Calculations on RhMoNbTa (No. 216) with GGA-PBEsol yield a volume of the conventional unit cell of 255.0 Å³ and a number of formula units Z of 4.
With LDA, we obtain for TiPbSe3 (No. 221) a unit cell volume of 116.8 Å³ and a number of atoms in the cell of 5.
With PET-OMat-S (machine-learned potential), we obtain for CoCu (C2/m) a cell volume (Z = 4) of 90.84 Å³.
With r2SCAN+rVV10, we obtain for L12 Ir3Nb a cell volume of 58.81 Å³ and a number of formula units Z of 1.
With r2SCAN-L, we obtain for CaNbB4 (P6/mmm) a unit cell volume (6 atoms) of 62.52 Å³ and a volume per atom of 10.42 Å³.
With r²SCAN, we obtain for Mo5Nb2 (No. 12) a volume of the unit cell of 227.4 Å³ and a number of formula units Z of 2.
Calculations on Ni2Co3Fe (No. 38) with GGA-PBEsol yield a volume of the unit cell of 125.9 Å³, a number of formula units Z of 2 and a volume per atom of 10.49 Å³.
With r²SCAN, we obtain for Sc3Pt2Zn (P-3m1) a unit cell volume of 214.6 Å³, a number of formula units Z of 2 and a volume per atom of 17.88 Å³.
With r²SCAN, we obtain for Mg3PtAl3Ge2 (P-62m) a volume of the conventional unit cell (Z = 1) of 157.4 Å³.
With LDA, we obtain for GaInNa2Se4 (No. 121) a cell volume (16 atoms) of 434.4 Å³.
With r²SCAN, we obtain for Ir2TiSc (No. 123) a volume of the unit cell of 63.20 Å³, a number of formula units Z of 1 and a volume per atom of 15.80 Å³.
Calculations on GaZnPdBa (No. 8) with HSE yield a cell volume V (8 atoms) of 200.8 Å³.
Calculations on lanthanum lutetium oxide (No. 187) with PBE0 yield a unit cell volume of 100.1 Å³ and a number of atoms in the cell of 5.
With GGA-PBE, we obtain for rock-salt europium monotelluride a volume of the unit cell (8 atoms) of 279.6 Å³ and a volume per atom of 34.95 Å³.
With GGA-PBEsol, we obtain for LiRuSc2 (No. 225) a unit cell volume (16 atoms) of 269.0 Å³ and a volume per atom of 16.82 Å³.
Calculations on Pd4Rh5V2Mg (No. 25) with r²SCAN yield a conventional cell volume of 169.0 Å³ and a number of formula units Z of 1.